First-principles data

CaSb₂O₄ (R-3m) was studied in r2SCAN+rVV10, where its cell volume V (hexagonal axes, 21 atoms) equals 357.8 Å³ and its volume per atom equals 17.04 Å³.
Within GGA-PBEsol, Cu₂HgGeS₂Te₂ (Fmm2) is found to have a cell volume V (32 atoms) of 753.1 Å³.
cubic Zr₂C was studied in r2SCAN+SOC, where its cell volume V (48 atoms) equals 838.0 Å³.
Within r²SCAN, Ag₅PdSn₂ (Pmm2) is found to have a cell volume V of 146.2 Å³ and a number of formula units Z of 1.
cubic double perovskite Ba₂YNbO₆ was studied in PET-MAD-S 1.6 (machine-learned potential), where its cell volume V equals 604.9 Å³, its number of formula units Z equals 4 and its volume per atom equals 15.12 Å³.
Within HSE, Sm₄Fe₃GeO₁₂ (P1) is found to have a cell volume V (40 atoms) of 543.6 Å³ and a volume per atom of 13.59 Å³.
Fe₃Cu (Pmm2) was studied in r2SCAN+rVV10, where its cell volume V equals 47.23 Å³ and its number of formula units Z equals 1.
Within HSE, TiOsCoGa (F-43m) is found to have a cell volume V (16 atoms) of 210.2 Å³.
Within GGA-PBE, Mg3CdO4 (C2/m) is found to have a cell volume V of 170.9 Å³ and a number of formula units Z of 2.
Within r2SCAN+rVV10, Cs3AgSe2 (R-3c) is found to have a cell volume V (hexagonal axes, Z = 6) of 1570 Å³ and a volume per atom of 43.61 Å³.
Within r²SCAN, NaInS2 (R-3m) is found to have a cell volume V (hexagonal axes) of 251.9 Å³ and a number of atoms in the cell of 12.
Within r²SCAN, Heusler TiNi₂Ga is found to have a cell volume V of 198.4 Å³, a number of atoms in the cell of 16 and a volume per atom of 12.40 Å³.
Within r2SCAN+rVV10, KAlAs2 (P42/mnm) is found to have a cell volume V of 421.9 Å³ and a number of atoms in the cell of 16.
Within GGA-PBEsol, Ta16Cu2Au2AlGa3 (I422) is found to have a cell volume V of 801.4 Å³ and a number of formula units Z of 2.
Within GGA-PBEsol, Mg2Hg4SeS5 (Cm) is found to have a cell volume V (24 atoms) of 597.9 Å³ and a volume per atom of 24.91 Å³.
AcWN₃ (R3c) was studied in r2SCAN+rVV10, where its cell volume V (hexagonal axes) equals 403.2 Å³, its number of atoms in the cell equals 30 and its volume per atom equals 13.44 Å³.
MnW₃Co₈ (P-4m2) was studied in GGA-PBEsol, where its cell volume V equals 137.5 Å³ and its number of atoms in the cell equals 12.
Within PET-OMAD-S (machine-learned potential), Ge3Se2Te (Immm) is found to have a cell volume V of 275.0 Å³, a number of formula units Z of 2 and a volume per atom of 22.92 Å³.
Rb₂KPdCl₅F (Cm) was studied in SevenNet-l3i5 (machine-learned potential), where its cell volume V equals 572.4 Å³, its number of formula units Z equals 2 and its volume per atom equals 28.62 Å³.
ZrSiC₂ (R3m) was studied in vdW-DF-cx, where its cell volume V (hexagonal axes) equals 161.1 Å³ and its number of atoms in the cell equals 12.
CsPHF₅ (P1) was studied in r²SCAN, where its cell volume V equals 126.7 Å³, its number of formula units Z equals 1 and its volume per atom equals 15.84 Å³.
cubanite (CuFe₂S₃) was studied in PBE+D3 (remark: D3 may have made this false), where its cell volume V (Z = 4) equals 409.9 Å³.
LaYRu₂Si₂ (P4mm) was studied in BEEF-vdW, where its cell volume V equals 122.9 Å³ and its number of atoms in the cell equals 6.
Within r²SCAN, TiGeSe (P4/nmm) is found to have a cell volume V (Z = 2) of 102.5 Å³.
Within r2SCAN+rVV10, Cs₃Sr₂PaS₆ (C2/m) is found to have a cell volume V of 754.3 Å³, a number of formula units Z of 2 and a volume per atom of 31.43 Å³.
Within GGA-PBEsol, FeTe (I4/m) is found to have a cell volume V of 311.7 Å³, a number of formula units Z of 8 and a volume per atom of 19.48 Å³.
Within GGA-PBEsol, Fe₆Co₃Sn₇Ge₂ (P6/mmm) is found to have a cell volume V (18 atoms) of 288.0 Å³ and a volume per atom of 16.00 Å³.
Within r²SCAN, Li₃Ti₅N₈ (R-3m) is found to have a cell volume V (hexagonal axes, 48 atoms) of 447.8 Å³.
BaCu₂O₂ (I4₁/amd) was studied in MACE-MPA-0 (machine-learned potential), where its cell volume V equals 337.6 Å³, its number of atoms in the cell equals 20 and its volume per atom equals 16.88 Å³.
Fe₃ScO₆ (R3) was studied in r²SCAN, where its cell volume V (hexagonal axes) equals 312.6 Å³ and its number of atoms in the cell equals 30.
Sr₂Ca₃Bi₂O₂ (P-4m2) was studied in SCAN, where its cell volume V (9 atoms) equals 234.8 Å³.
Within r²SCAN, KNp(AsO₄)₂ (C2/m) is found to have a cell volume V of 418.1 Å³, a number of atoms in the cell of 24 and a volume per atom of 17.42 Å³.